Calculated properties

## CsSmZnTe3 (Cmcm)
r²SCAN+rVV10 results
hole mass (along a): 0.18 m_e
hole mass (along c): 1.7 m_e
hole mass (along b): 2.2 m_e

## C16H12CdN10S2 (P-1)
r²SCAN+rVV10 results
energy of formation: 0.05 eV/atom

## tin(IV) selenite (Pa-3)
r²SCAN shifted to the HSE06 gap results
onset of direct absorption at 10 per μm: 6.09 eV
direct absorption at 589 nm: 0.00 per μm
efficiency of an ideal solar cell 0.5 μm thick by direct absorption: 0.0 %

## cubic NiAl(111) on top of rhombohedral Bi2Te3(0001)
r²SCAN+rVV10 results
remark: this method failed a lab check: work of separation
work of separation: 1.20 J/m²